## HoBi2O4Cl (P4/mmm, no. 123)
DFT-r2SCAN results
lattice vibrational entropy at 50 K: 24.0 J/(mol K)
lattice vibrational entropy at 100 K: 72.8 J/(mol K)
lattice vibrational entropy at 200 K: 155.2 J/(mol K)
lattice vibrational entropy at 298 K: 218.4 J/(mol K)
lattice vibrational entropy at 600 K: 346.4 J/(mol K)
lattice vibrational entropy at 1000 K: 445.6 J/(mol K)

## AlB2-type NbB2 (P6/mmm, no. 191), shear strain of +2.4% between the [11-20] and [0001] directions
PBEsol+DMFT results
electronic specific-heat coefficient γ: 2.565 mJ/(mol K²)
experiment: unstrained NbB2 (P6/mmm): Sommerfeld coefficient = 2.361 mJ/(mol K²)

## Hf3BN5 (Pbam, no. 55)
PET-MAD, harmonic, on a structure that the potential relaxed and DFT didn't results
upper edge divided by lower edge of the lowest-frequency gap in the phonon spectrum computed with a machine-learning force field (1 without a gap): 1.2
vibrational zero-point energy calculated with a machine learning force field: 81.5 meV atom⁻¹
vibrational entropy at 298 K from a machine-learning potential: 158.4 J/(mol K)

## Co2Pd2Ni (I4mm, no. 107)
PBEsol+DMFT results
electronic specific-heat coefficient γ: 137.50 mJ/(mol K²)